{"formula": "Zn(0001) on a ζ-Fe2N-structured Mo2C(111) substrate", "xc": "r2SCAN+rVV10", "interfacial work of separation [J/m2]": 2.53, "W_adh (upper limit 2 × metal surface energy) [J/m2]": 1.15, "contact angle [degrees]": 0, "interfacial distance [Å]": 1.49}
{"formula": "CdHgZnSe3", "sg": "Pmm2", "xc": "DFT (PBEsol)", "formation energy [eV/atom]": -0.47}
{"formula": "tetragonal V7Cr intermetallic", "sg": "I4/mmm", "xc": "HSE06 hybrid DFT", "calculated energy gap [eV]": 0.00}
{"formula": "trigonal SrLaAg2Ga2 intermetallic", "sg": "P-3m1", "case": "+2.4% uniaxial strain along [11-20]", "xc": "PET-OMAD-S (machine-learned potential)", "mean atomic volume [A^3/atom]": 24.3}
{"formula": "Hf2WSi2", "sg": "P4/mbm", "case": "(100) surface, 6.6 Å film", "xc": "MS-PBEl", "work function Φ [eV]": 3.98}
{"formula": "tetragonal Sc3Pd2 intermetallic", "sg": "P4/mbm", "case": "(100) facet, 10.9 Å film", "xc": "PBEsol+DMFT", "maximum PM-phase persistent d-shell moment [μB]": 0.007, "maximum equal-time d-shell moment [μB]": 0.714, "effective mass enhancement": 1.000}
{"formula": "MgCdSe2", "sg": "P-4m2", "xc": "r2SCANh", "formation energy [eV/atom]": -1.16}
{"formula": "trigonal Sr3MgV2O9 (strontium magnesium vanadium oxide)", "sg": "P-3m1", "xc": "r2SCAN meta-GGA", "hole eff. mass (ab plane) [m_e]": 1.9, "hole effective mass along [001] [m_e]": 2.5}
{"formula": "triclinic Y4Zr3O12 (yttrium zirconium oxide)", "sg": "P-1", "case": "Co substituting for Zr (Co_Zr), site 1a at 0 0 0", "xc": "r2SCAN with HSE06 band edges", "transition level ε(1-/0) measured from the VBM [eV]": 2.04, "transition level ε(1-/0) measured down from the CBM [eV]": 3.79}
{"formula": "orthorhombic LaScN2 (lanthanum scandium nitride)", "sg": "Cmmm", "case": "on the lattice of YScN2", "xc": "DFT (PBEsol)", "near-Fermi-level density of states (DOS, window half-width ≈ 0.4 eV) [states/eV per atom]": 0.198}
{"formula": "cubic CaLu2O4 (calcium lutetium oxide)", "sg": "Fd-3m", "xc": "MACE-MPA-0+D3(BJ) (machine-learned potential)", "lowest q = 0 optical phonon frequency ν_opt (minus sign if imaginary) [cm^-1]": 70.32}
{"formula": "ThGa2", "sg": "P6/mmm", "xc": "r2SCAN+rVV10", "modulus of rigidity [GPa]": 70, "Young modulus [GPa]": 172}
{"formula": "monoclinic Ta2NiSe6 (tantalum nickel selenide)", "sg": "C2/m", "xc": "r2SCAN+rVV10", "calculated band gap energy Eg of the free-standing monolayer [eV]": 0.00}
{"formula": "monoclinic Ta2Ni3Pd4 intermetallic", "sg": "C2/m", "xc": "r2SCAN meta-GGA", "Ta 5d electron count per atom (filled states)": 3.9, "DOS-weighted average of E − EF over occupied Ta 5d states [eV]": -3.05, "Ni 3d electron count per atom (filled states)": 8.8, "DOS-weighted average of E − EF over occupied Ni 3d states [eV]": -1.64, "Pd 4d electron count per atom (filled states)": 9.2, "DOS-weighted average of E − EF over occupied Pd 4d states [eV]": -3.69}
{"formula": "amorphous 36.1Al2O3–63.9TiO2 (mol%)", "xc": "r2SCAN+rVV10", "remark": "a learned potential made the glass; this method failed its lab check; its conductivities tend to be low", "harmonic (Allen-Feldman) thermal conductivity at 100 K [W m-1 K-1]": 0.531, "harmonic (Allen-Feldman) thermal conductivity at 150 K [W m-1 K-1]": 0.819, "harmonic (Allen-Feldman) thermal conductivity at 200 K [W m-1 K-1]": 1.04, "harmonic (Allen-Feldman) thermal conductivity at 250 K [W m-1 K-1]": 1.20, "harmonic (Allen-Feldman) thermal conductivity at 400 K [W m-1 K-1]": 1.46, "harmonic (Allen-Feldman) thermal conductivity at 500 K [W m-1 K-1]": 1.55}
{"formula": "orthorhombic NaMnO2 (sodium manganese oxide)", "sg": "Pmmn", "case": "at 600 K", "xc": "r2SCAN+U", "lattice thermal conductivity (kL) [W m-1 K-1]": 5.6, "isotopically pure lattice thermal conductivity [W m-1 K-1]": 5.6, "lattice thermal conductivity of a polycrystal with 100 nm grains [W m-1 K-1]": 4.7, "thermal diffusivity of the lattice [mm²/s]": 1.6, "CV per unit volume [MJ/(m³ K)]": 3.60, "heat-capacity-weighted mean anharmonic linewidth relative to frequency (%)": 6.0}
{"formula": "tetragonal CsV2OS2", "sg": "P4/mmm", "xc": "r2SCAN meta-GGA", "net spin moment [μB per atom]": 0.00}
{"formula": "triclinic Mn7W(PO4)12", "sg": "P1", "xc": "r2SCAN+U", "net spin moment with SOC [μB per formula unit]": 5.00}
{"formula": "cubic LaYAuZn intermetallic", "sg": "F-43m", "xc": "DFT (PBEsol)", "lowest q = 0 optical phonon frequency ν_opt (minus sign if imaginary) [cm^-1]": 60.46}
{"formula": "orthorhombic Ta2NbRh3 intermetallic", "sg": "Pmma", "xc": "r2SCAN meta-GGA", "formation energy [eV/atom]": -0.48}
{"formula": "monoclinic Rb3LaSm2S6 (rubidium lanthanum samarium sulfide)", "sg": "C2/m", "xc": "r2SCAN+rVV10 shifted to the HSE06 gap", "refractive index at 589 nm normal to the ab plane": 2.16, "refractive index for 589 nm light polarised parallel to the b-axis": 2.29, "refractive index na at 589 nm": 2.29}
{"formula": "orthorhombic LaCu6Au6 intermetallic", "sg": "Immm", "xc": "r2SCAN meta-GGA", "real part of the relative permittivity at 633 nm": -10, "imaginary relative permittivity (2nk) at 633 nm": 14}
{"formula": "orthorhombic Y4SiBr6", "sg": "Pbam", "xc": "HSE06 hybrid DFT", "calculated energy gap [eV]": 0.00}
{"formula": "tetragonal Sr2ScPd4Ge3 (strontium scandium palladium germanide)", "sg": "P-4m2", "xc": "r2SCAN meta-GGA", "interband ε2 at 3 eV": 7.7, "interband ε2 at 5 eV": 6.0}
{"formula": "orthorhombic SrFe2S3 (strontium iron sulfide)", "sg": "Pmc21", "xc": "r2SCAN meta-GGA", "modulus of rigidity [GPa]": 15, "Young modulus [GPa]": 39}
{"formula": "PbMg2ZnSeTe3", "sg": "Amm2", "xc": "r2SCAN meta-GGA", "mass per unit volume [g/cc]": 5.989, "mean nearest-neighbour (NN) spacing [Å]": 2.751, "lattice parameter along the a axis [Å]": 4.285, "unit-cell edge length b [Å]": 11.44, "c-axis lattice parameter [Å]": 8.854, "average distance from the Pb site to its 4 nearest neighbors [Å]": 3.073}
{"formula": "tetragonal GeO2(100) covered by hexagonal WC(10-10)", "xc": "r2SCAN+rVV10", "closest atomic contact across the interface [Å]": 2.10, "interface dipole potential [eV]": -1.85}
{"formula": "triclinic Tl2InVCl6 (thallium indium vanadium chloride)", "sg": "P-1", "xc": "r2SCAN with spin–orbit coupling", "MCA constant [MJ/m³]": 0.0030, "magnetic anisotropy energy (MAE) [meV per magnetic atom]": 0.0051}
{"formula": "La2YSb3", "sg": "Immm", "xc": "r2SCAN+rVV10", "minimum Y–Sb interatomic distance [Å]": 3.14, "minimum La–Sb interatomic distance [Å]": 3.22}
{"formula": "orthorhombic MgB4 (magnesium boride)", "sg": "Pnma", "case": "+2.4% biaxial strain in the (001) plane", "xc": "HSE06 hybrid DFT", "first-shell Mg bond distance (max.) [Å]": 2.464, "out-of-plane strain ε⊥ for the (001) orientation [%]": -1.681}
{"formula": "orthorhombic FePd3O6 (iron palladium oxide)", "sg": "Cmmm", "xc": "r2SCAN+U", "me* [m_e]": 0.91}
{"formula": "tetragonal IrPtIn2 intermetallic", "sg": "P4/mmm", "xc": "r2SCAN meta-GGA", "mean Bader effective charge QB of Ir [e]": -0.93, "mean Bader effective charge QB of Pt [e]": -0.83, "mean Bader effective charge QB of In [e]": 0.88}